With HSE06 + spin-orbit coupling, we obtain for holes in BaSb2O6 (P-31m) a highest power factor over relaxation time (300 K) of 32 ×10¹⁰ W/(m K² s), a highest power factor over relaxation time (600 K) of 36 ×10¹⁰ W/(m K² s) and a highest power factor over relaxation time (900 K) of 35 ×10¹⁰ W/(m K² s).
With r2SCAN + spin-orbit coupling, we obtain for holes in the valence band of cubic Ca$_6$HfS$_8$ (Fm$\bar{3}$m) a highest power factor over relaxation time (with a coefficient of at least 100 microvolt per K, 300 K) of 8.5 ×10¹⁰ W/(m K² s).
With r2SCAN + spin-orbit coupling, we obtain for holes in the valence band of orthorhombic yttrium borate (Cmcm) a highest power factor over relaxation time (300 K) of 19 ×10¹⁰ W/(m K² s), a highest power factor over relaxation time (600 K) of 31 ×10¹⁰ W/(m K² s) and a highest power factor over relaxation time (900 K) of 35 ×10¹⁰ W/(m K² s).
With r2SCAN + spin-orbit coupling, we obtain for conduction-band electrons in C14H6AgN7O3 (Cm) (remark: The undoped crystal's own electrons and holes change the coefficient by 10 μV/K or more up to 10¹⁸ per cm³ at 900 K, and the second set's often at heavier doping and lower temperature too. Those values hang on the gap, and on giving electrons and holes the same relaxation time. r2SCAN usually makes a gap too narrow. HSE06 gives these bands a gap of 2.79 eV) a highest power factor over relaxation time (300 K) of 10 ×10¹⁰ W/(m K² s), a highest power factor over relaxation time (600 K) of 14 ×10¹⁰ W/(m K² s) and a highest power factor over relaxation time (900 K) of 13 ×10¹⁰ W/(m K² s).
With HSE06 + spin-orbit coupling, we obtain for holes in the valence band of tetragonal LaYO$_2$Te (I4mm) a highest power factor over relaxation time (300 K) of 45 ×10¹⁰ W/(m K² s), a highest power factor over relaxation time (600 K) of 94 ×10¹⁰ W/(m K² s) and a highest power factor over relaxation time (900 K) of 130 ×10¹⁰ W/(m K² s).
Calculations on mobile electrons in orthorhombic RuSi$_2$ (Cmce) with HSE06 + spin-orbit coupling yield a highest power factor over relaxation time (with a coefficient of at least 100 microvolt per K, 300 K) of 8.0 ×10¹⁰ W/(m K² s).
Calculations on holes in the valence band of monoclinic LaAg$_2$BiS$_4$ (P2/m) with r2SCAN + spin-orbit coupling (remark: The undoped crystal's own electrons and holes change the coefficient by 10 μV/K or more up to 10¹⁹ per cm³ at 900 K, and the second set's often at heavier doping and lower temperature too. Those values hang on the gap, and on giving electrons and holes the same relaxation time. r2SCAN usually makes a gap too narrow. HSE06 gives these bands a gap of 1.05 eV) yield a highest power factor over relaxation time (300 K) of 28 ×10¹⁰ W/(m K² s), a highest power factor over relaxation time (600 K) of 63 ×10¹⁰ W/(m K² s) and a highest power factor over relaxation time (900 K) of 85 ×10¹⁰ W/(m K² s).
With r2SCAN + spin-orbit coupling, we obtain for holes in the valence band of orthorhombic distrontium silicide (remark: The undoped crystal's own electrons and holes change the coefficient by 10 μV/K or more up to 10¹⁸ per cm³ at 600 K and up to 10¹⁹ at 900 K, and the second set's often at heavier doping and lower temperature too. Those values, of which some even have their sign reversed, hang on the gap, and on giving electrons and holes the same relaxation time. r2SCAN usually makes a gap too narrow) a highest power factor over relaxation time (300 K) of 11 ×10¹⁰ W/(m K² s), a highest power factor over relaxation time (600 K) of 20 ×10¹⁰ W/(m K² s) and a highest power factor over relaxation time (900 K) of 27 ×10¹⁰ W/(m K² s).
With HSE06 + spin-orbit coupling, we obtain for mobile electrons in trigonal AgMgAlF$_6$ (P$\bar{3}$1c) a highest power factor over relaxation time (300 K) of 3.1 ×10¹⁰ W/(m K² s).
Calculations on mobile electrons in orthorhombic Ag$_2$SnTeS$_2$ (Imm2) with HSE06 + spin-orbit coupling yield a highest power factor over relaxation time (300 K) of 5.3 ×10¹⁰ W/(m K² s), a highest power factor over relaxation time (600 K) of 18 ×10¹⁰ W/(m K² s) and a highest power factor over relaxation time (900 K) of 32 ×10¹⁰ W/(m K² s).
Calculations on mobile electrons in orthorhombic strontium peroxide (Pnma) with HSE06 + spin-orbit coupling yield a highest power factor over relaxation time (with a coefficient of at least 100 microvolt per K, 300 K) of 14 ×10¹⁰ W/(m K² s).
With HSE06 + spin-orbit coupling, we obtain for holes in Ga3O3(PO4) (R3m) a highest power factor over relaxation time (300 K) of 25 ×10¹⁰ W/(m K² s), a highest power factor over relaxation time (600 K) of 39 ×10¹⁰ W/(m K² s) and a highest power factor over relaxation time (900 K) of 40 ×10¹⁰ W/(m K² s).